Calculated properties

Q: What does SevenNet-0 (machine-learned potential) give for GaPO$_4$ (I$\bar{4}$)?
A: The cell volume V is 188.8 Å³ and the number of formula units Z is 2.

Q: What does r2SCAN+U give for CoFeSb$_4$O$_{12}$ (Cmmm)?
A: The cell volume V is 409.7 Å³ and the number of atoms in the cell is 36.

Task: estimate the DFT-r2SCAN result for Ba$_2$YbSbO$_6$ (Fm$\bar{3}$m).
Answer: cell volume V (40 atoms) 588.8 Å³

Q: What does DFT-r2SCAN give for BaBi2Nb2O9 (I4/mmm)?
A: The cell volume V (Z = 2) is 383.3 Å³.

Task: estimate the r2SCANh result for Mn3Ti2SnO12 (Cmm2).
Answer: cell volume V (Z = 2) 359.3 Å³

Task: estimate the DFT-PBEsol result for MgSi4 (I4/m).
Answer: cell volume V 154.6 Å³ and number of atoms in the cell 10

Q: What does PET-OMAD-S (machine-learned potential) give for Cs$_3$KLi$_2$P$_2$ (Pm) (remark: doubtful: it relaxed to a cell whose proportions differ from the given one's by over 8%)?
A: The cell volume V is 258.8 Å³ and the number of formula units Z is 1.

Q: What does rev-vdW-DF2 give for TaMoS$_4$ (P$\bar{6}$m2)?
A: The cell volume V (6 atoms) is 111.6 Å³.